DFT results

crystal, space group, theory, result
Ba8Sb3AsH4, I4mm, PET-MAD-S 1.6 (machine-learned potential), unit cell volume 1003 Å³; number of atoms in the cell 32
TiTaRu2, P4/mmm, PET-OMat-S (machine-learned potential), volume of the unit cell 61.06 Å³; number of atoms in the cell 4; volume per atom 15.26 Å³